{"formula": "hexagonal WN(0001) on an orthorhombic InPO4(001) substrate", "xc": "r2SCAN+rVV10", "remark": "this method failed a lab check: work of separation", "work of separation [J/m²]": 2.90}
{"formula": "Bi2MnS4", "sg": "C2/m", "case": "at 300 K", "xc": "r²SCAN", "median speed (heat carriers along the best direction) [km/s]": 1.4, "median lifetime (heat carriers along the best direction) [ps]": 5.5}
{"formula": "Hg5Te4S", "sg": "R3m", "xc": "HSE06+SOC", "undoped carriers of each sign (300 K) [per cm³]": 2.5e+18, "undoped carriers of each sign (600 K) [per cm³]": 8.4e+18, "undoped carriers of each sign (900 K) [per cm³]": 1.9e+19}
{"formula": "elpasolite Cs2NaBiF6", "sg": "Fm-3m", "case": "holes", "xc": "r2SCAN+SOC", "remark": "The holes are so heavy that they may hop rather than move in bands, which the calculation assumes", "highest power factor over relaxation time (300 K) [×10¹⁰ W/(m K² s)]": 17, "highest power factor over relaxation time (600 K) [×10¹⁰ W/(m K² s)]": 19, "highest power factor over relaxation time (900 K) [×10¹⁰ W/(m K² s)]": 18}
{"formula": "calcium tin oxide", "sg": "Pnma", "xc": "r²SCAN", "specific heat at 300 K [J/(g K)]": 0.483}
{"formula": "Cu6TiMoSe8", "sg": "P-42m", "xc": "r²SCAN", "rms displacement along one axis at 298 K (Cu) [Å]": 0.118, "rms displacement along one axis at 298 K (Ti) [Å]": 0.086, "rms displacement along one axis at 298 K (Mo) [Å]": 0.082, "rms displacement along one axis at 298 K (Se) [Å]": 0.102}
{"formula": "Dy2Zn(SO4)2(TeO3)2", "sg": "P-1", "case": "evaluated at temperature T = 300 K", "xc": "r²SCAN", "isochoric heat capacity [MJ/(m³ K)]": 2.17}
{"formula": "KNaSrBr4", "sg": "Imma", "xc": "r2SCAN+rVV10 shifted to the HSE06 gap", "refractive index at long wavelengths": 1.67, "electronic permittivity": 2.79, "refractive index at 589 nm": 1.70, "birefringence at long wavelengths": 0.018, "birefringence at 589 nm": 0.020, "Abbe number": 36}
{"formula": "Mg2Ni2In", "sg": "C2/c", "xc": "r²SCAN", "unscreened plasma energy of free electrons [eV]": 3.83, "least unscreened plasma energy over polarisations [eV]": 3.05, "lowest plasmon [eV]": 12.58, "plasmonic quality −ε1/ε2 at 633 nm": 0.30, "sunlight absorbed by an opaque piece [%]": 36, "daylight through a 10 nm film [%]": 25}
{"formula": "MgCdHg4S2Se4", "sg": "P1", "xc": "MACE-MPA-0 (machine-learned potential)", "lowest optical phonon at the zone centre (negative if imaginary) [cm⁻¹]": 22.41}
{"formula": "ordered MgSe0.2S0.8", "sg": "I4/mmm", "case": "S self-interstitial, Δμ at the growth limit of lowest defect ΔHf", "xc": "r2SCAN with HSE06 band edges", "formation energy with Fermi level in mid gap [eV]": 2.62}
{"formula": "NaBa3TaO6", "sg": "R-3c", "case": "self-trapped hole", "xc": "r²SCAN", "trapping energy [eV]": 0.68, "level above valence band [eV]": 1.92, "distortion energy [eV]": 1.24}
{"formula": "Tl2VIBr5", "sg": "Imm2", "xc": "r2SCAN+U+rVV10", "energy above hull [meV/atom]": 66, "density [g/cm³]": 5.95, "formation energy with spin-orbit coupling [eV/atom]": -0.789}
{"formula": "Zr3Co2", "sg": "C2/m", "xc": "r²SCAN", "Curie Weiss temperature [K]": 131}
{"formula": "BaMn4Se8", "sg": "R-3m", "xc": "r2SCAN+rVV10", "field gradient Vzz (Ba) [×10²¹ V/m²]": -14.5, "field gradient's asymmetry (Ba)": 0.00, "quadrupole coupling size (Ba) [MHz]": 82.7, "highest NQR line (Ba) [MHz]": 41.4}
{"formula": "ZnInAlTe4", "sg": "I-4", "case": "Hg substituting for In, 1-in-5 replacement", "xc": "r2SCAN+D3(BJ)", "remark": "doubtful: it includes the strain energy of another functional's geometry", "substitution energy [eV]": 1.52}